Formula  Symmetry  Theory  CV,m at 50 K [J/(mol K)]  CV,m at 100 K [J/(mol K)]  CV,m at 200 K [J/(mol K)]  CV,m at 298 K [J/(mol K)]  CV,m at 600 K [J/(mol K)]  CV,m at 1000 K [J/(mol K)]  expt.
KVP2S7  C2  DFT-r2SCAN  70  135  205  235  263  270  -
BrCs₃Mo₂O₇  P6₃/mmc  DFT-r2SCAN  127  186  238  264  302  315  -
GeHf₂  I4/mcm  DFT-r2SCAN  24.0  51.6  67.5  71.4  74.1  74.4  -
Sc2VO4(AsO4)  I-4m2  DFT-r2SCAN  24  88  173  217  270  288  -
Sc(NH3)Cl3  P-1  r²SCAN+rVV10  39.2  79.2  116.0  132.0  153.6  168.8  -
CuGaTe₄Zn₂  I4̄2m  r²SCAN+rVV10  80.8  146.4  183.2  192.0  197.6  199.2  -
niobium triselenide (NbSe3)  P2₁/m  r²SCAN+rVV10  26.4  62.4  87.2  93.6  98.4  99.2  -
ZnIrSbO6  P42nm  DFT-r2SCAN  19.8  63.0  127.8  165.6  206.1  217.8  -
F₆PdV  P1̄  r²SCAN+U  32.8  80.0  138.4  164.8  189.6  196.0  -
wurtzite-kesterite Ag₂S₄SiZn  -  DFT-r2SCAN  61.6  108.0  157.6  176.8  193.6  197.6  -
WTeSe  C2/m  r²SCAN+rVV10  23.1  49.5  66.6  70.8  73.8  74.4  -
Ba4GeP  P4/mmm  DFT-r2SCAN  92.4  129.0  144.0  147.0  148.8  149.4  -
AlB₆O₁₈ScSr₆  R3̄  DFT-r2SCAN  77  230  422  531  688  752  -
B₄O₈U  C2/c  r²SCAN+U  16  47  113  169  261  298  -
AgCu2PSe4  I-42m  DFT-r2SCAN  77.6  135.2  176.0  188.0  196.8  198.4  -
Cs2CoS2  Ibam  r²SCAN+rVV10  57.0  89.5  112.0  118.5  123.0  124.0  -
Ruddlesden-Popper bilayer calcium ruthenate (Ca3Ru2O7)  -  DFT-r2SCAN  28  96  196  241  282  293  -
orthorhombic Y2TiO5  Pnma  DFT-r2SCAN  16.8  58.4  121.6  153.6  184.8  194.4  -
As₄Cu₂Mg₂Sr₃  P3̄m1  DFT-r2SCAN  91  187  245  261  271  273  -
terbium formate (Tb(HCO2)3)  R3m  DFT-r2SCAN  30  87  146  173  233  274  -
MoO₁₂Y₆  R3̄  DFT-r2SCAN  51  154  300  374  445  462  -
cinnabar (mercury sulfide) (HgS)  -  r²SCAN+rVV10  23.2  33.6  43.2  46.6  49.0  49.6  heat capacity = 50.2 J/(mol K) (cinnabar, 297 K)
BiIn₃O₈Sr₂  R3m  DFT-r2SCAN  63  141  245  293  333  343  -
alumina (Al2O3)  C2/m  DFT-r2SCAN  2.0  15.0  52.5  78.5  109.5  119.0  Al2O3 (corundum, R-3c): heat capacity = 78 J/(mol K) (293 K)
magnesium zirconate (MgZrO3)  R3c  DFT-r2SCAN  7.5  30.5  73.0  94.5  115.5  121.5  -
Sr2Bi2O2S3  C2/m  DFT-r2SCAN  72.9  135.9  186.3  204.3  218.7  222.3  -
cementite-type Pd₃Si  -  DFT-r2SCAN  29.6  61.2  85.2  92.4  98.0  99.2  -
Cu₂MgSnTe₄  I4̄  r²SCAN+rVV10  86.4  146.4  182.4  191.2  197.6  198.4  -
CN₆Si₄Y₂  P2₁/c  DFT-r2SCAN  21  62  140  199  280  307  -
BaSbO2Cl  Cmcm  DFT-r2SCAN  34.5  65.5  95.5  108.5  120.0  123.0  -
B₂NiO₆Sn  R3̄  r²SCAN+U  13  51  114  153  210  233  -
Au2TeS  Cm  r²SCAN+rVV10  44.8  69.6  88.8  94.4  98.4  99.2  -